GFN1-xTB (tight binding) predicts that Pb3CdTe4 (P4/mmm) has a cell volume V of 238.9 Å³ and a number of formula units Z of 1.